First-principles data

Crystal; Space group; System; Functional; Remark; Result
TlHgBr5; C2/c; -; r²SCAN+rVV10; -; formation energy from the elements -0.47 eV/atom
Ca2Ir4Ge3As; P-4m2; -; r2SCAN; -; computed electronic band gap 0.00 eV
Sc6Ge2AsS3; C2/m; -; r2SCAN; -; "average QTAIM atomic volume of Sc 11.1 Å3; average QTAIM atomic volume of Ge 29.2 Å3; average QTAIM atomic volume of As 28.9 Å3; average QTAIM atomic volume of S 26.3 Å3"
ZrGeO4; I41/amd; -; PBEsol; -; "lowest zone-center optical phonon frequency (negative if imaginary) 99.10 cm-1; mean clamped-ion dielectric constant 4.541; lattice thermal conductivity (κxx + κyy + κzz)/3 at 300 K 13.53 W m⁻¹ K⁻¹; phonon thermal conductivity κph in the plane normal to c at 300 K 12.61 W m⁻¹ K⁻¹; κL along the c axis at 300 K 15.36 W m⁻¹ K⁻¹; average κL at 300 K (isotopically pure) 13.74 W m⁻¹ K⁻¹"
MgPdAuGa; F-43m; -; r2SCAN; -; "plasma frequency ωp 8.08 eV; root-mean-square Fermi velocity 11.7 ×10⁵ m/s; product of electrical resistivity ρ and carrier mean free path λ 8.85 ×10⁻¹⁶ Ω m²"
film of Ge(110) on Bi2Al4O9(100); -; -; r²SCAN+rVV10 with HSE06 band edges; -; "valence band offset (Ge relative to Bi2Al4O9) 2.76 eV; conduction band offset (Ge relative to Bi2Al4O9) -0.427 eV"
amorphous Fe57Co21B17C5; -; -; r2SCAN; a learned potential made the glass; ρ 7.57 g/cm3
Nb4N5; I4/m; biaxial ε∥ = +0.8%, (001) plane; PBEsol; without LO-TO splitting; highest-frequency Γ mode without LO–TO splitting 651 cm-1
BaZnSb2; I4/mmm; -; r²SCAN+rVV10; -; "electric field gradient Vzz at Zn -1.33 ×10²¹ V/m²; Zn-site field-gradient asymmetry parameter 0.00; abs(CQ) for Zn 3.91 MHz; highest pure quadrupole resonance frequency of zinc 1.17 MHz"
CaCr2Se4; P2/m; T/K = 300; r2SCAN; -; "median group speed of heat-carrying modes in the direction of poorest heat conduction 1.3 km/s; median lifetime of heat-carrying phonons along the direction of lowest thermal conductivity 7.8 ps"
Sr2Cu2InSi; P4mm; -; WC; -; DOS within ~0.2 eV of EF 0.522 states/eV per atom
RuPdSi2; Fm-3m; -; PBEsol; -; "DOS within ~0.2 eV of EF 0.913 states/eV per atom; ⟨vF⟩ 3.819 10⁵ m/s; stiffness matrix element C11 206.8 GPa; stiffness matrix element C12 226.3 GPa; stiffness matrix element C44 64.24 GPa; direction-averaged Drude plasma frequency 6.809 eV"